DFT results

Ag6AlIn3 (P2_1/m) by DFT (r2SCAN) → E_hull 64 meV/atom, E_coh 2.80 eV atom⁻¹, DOS(E_F) 0.30 per eV per atom, Sommerfeld parameter γ from the bare DOS at E_F 7.1 mJ/(mol K²), density ρ 8.99 g cm⁻³
Cu2Gd2In (P4/mbm) by DFT (r2SCAN) → E_hull 0.0 meV/atom, E_coh 4.03 eV atom⁻¹, DOS(E_F) 0.48 per eV per atom, Sommerfeld parameter γ from the bare DOS at E_F 5.70 mJ/(mol K²), density ρ 8.56 g cm⁻³
CaCu3Ga2Sb2O12 (Pn-3) by DFT (r2SCAN) → constant-volume heat capacity at 50 K 40 J/(mol K), constant-volume heat capacity at 100 K 146 J/(mol K), constant-volume heat capacity at 200 K 298 J/(mol K), constant-volume heat capacity at 298 K 378 J/(mol K), constant-volume heat capacity at 600 K 462 J/(mol K), constant-volume heat capacity at 1000 K 484 J/(mol K)
Hf4N3 (R3m) by DFT (r2SCAN) → E_hull 53 meV/atom, E_coh 7.33 eV atom⁻¹, DOS(E_F) 0.38 per eV per atom, Sommerfeld parameter γ from the bare DOS at E_F 6.23 mJ/(mol K²), density ρ 13.55 g cm⁻³, heat of formation with spin-orbit effects included -1.642 eV atom⁻¹
diopside (CaMgO6Si2) by DFT (r2SCAN) → constant-volume heat capacity at 50 K 13 J/(mol K), constant-volume heat capacity at 100 K 53 J/(mol K), constant-volume heat capacity at 200 K 123 J/(mol K), constant-volume heat capacity at 298 K 165 J/(mol K), constant-volume heat capacity at 600 K 218 J/(mol K), constant-volume heat capacity at 1000 K 237 J/(mol K); vs experiment: heat capacity = 166.63 J/(mol K) (diopside, 298 K)
Cu5In7Sc (Imm2) by DFT (r2SCAN) → E_hull 92 meV/atom, E_coh 3.19 eV atom⁻¹, DOS(E_F) 0.26 per eV per atom, Sommerfeld parameter γ from the bare DOS at E_F 7.8 mJ/(mol K²), density ρ 8.17 g cm⁻³
delta′-NNb (P6_3/mmc), pressure: 5 GPa by DFT (r2SCAN) → entropy (298.15 K) 29.94 J/(mol K); vs experiment: NNb (phase not stated) at ambient pressure: standard entropy = 34.52 J/(mol K) (298 K)
Ni3RhSe8 (P-3m1) by PBEsol+DMFT → Sommerfeld coefficient 11.14 mJ/(mol K²)
Ni2P2Yb (I4/mmm) by DFT (r2SCAN) → E_hull 0.0 meV/atom, E_coh 4.66 eV atom⁻¹, DOS(E_F) 0.54 per eV per atom, Sommerfeld parameter γ from the bare DOS at E_F 6.40 mJ/(mol K²), density ρ 8.54 g cm⁻³, heat of formation with spin-orbit effects included -1.046 eV atom⁻¹
La2Pd3Ag6 (P-62m) by DFT (r2SCAN) → E_hull 82 meV/atom, E_coh 3.73 eV atom⁻¹, DOS(E_F) 0.38 per eV per atom, Sommerfeld parameter γ from the bare DOS at E_F 9.8 mJ/(mol K²), density ρ 8.93 g cm⁻³
P2Se6Sr2 (P2_1/c) by r²SCAN+rVV10 → constant-volume heat capacity at 50 K 95 J/(mol K), constant-volume heat capacity at 100 K 163 J/(mol K), constant-volume heat capacity at 200 K 211 J/(mol K), constant-volume heat capacity at 298 K 229 J/(mol K), constant-volume heat capacity at 600 K 244 J/(mol K), constant-volume heat capacity at 1000 K 247 J/(mol K)
MoNi4 (R-3m), fixed MoPd4 cell by PBEsol+DMFT → Sommerfeld coefficient 76.25 mJ/(mol K²)